{"compound": "lanthanum indium sulfide La4In5S13", "space_group": "Pbam", "method": "r²SCAN", "formation energy per atom [eV atom⁻¹]": -1.54}
{"compound": "cerium(III) oxide", "space_group": "Ia-3", "method": "r²SCAN+U", "formation energy per atom [eV atom⁻¹]": -3.79, "lab value": "Ce2O3 (La2O3 type, P-3m1): formation enthalpy = -435 kcal/mol (298 K)"}
{"compound": "lithium copper oxide Li5CuO3", "space_group": "Imm2", "method": "r²SCAN+U", "formation energy per atom [eV atom⁻¹]": -1.71}
{"compound": "Zn4Cd4Se7Te", "space_group": "P3m1", "method": "r²SCAN", "formation energy per atom [eV atom⁻¹]": -0.73}
{"compound": "Mn4Fe3CoAl4", "space_group": "I4mm", "method": "N12", "formation energy per atom [eV atom⁻¹]": -0.36}
{"compound": "thallium niobium telluride TlNb6Te8", "space_group": "P-3", "method": "r²SCAN", "formation energy per atom [eV atom⁻¹]": -0.53}
{"compound": "Ba-Ga-Bi compound Ba2GaBi3", "space_group": "Pmm2", "method": "r²SCAN+rVV10", "formation energy per atom [eV atom⁻¹]": -0.71}
{"compound": "strontium iridium phosphide SrIr4P3", "space_group": "P4/mmm", "method": "r²SCAN", "formation energy per atom [eV atom⁻¹]": -0.77}
{"compound": "V5GaSi2", "space_group": "I4/mcm", "method": "r²SCAN", "formation energy per atom [eV atom⁻¹]": -0.50}
{"compound": "NbCrF6", "space_group": "P4/mmm", "method": "PBEsol", "remark": "doubtful", "formation energy per atom [eV atom⁻¹]": -2.63}
{"compound": "La-Sc-Mg compound La5ScMg2", "space_group": "I4/mmm", "method": "r²SCAN", "formation energy per atom [eV atom⁻¹]": 0.02}
{"compound": "Sc-Mg-Rh compound Sc3MgRh", "space_group": "C2/m", "method": "r²SCAN", "formation energy per atom [eV atom⁻¹]": -0.42}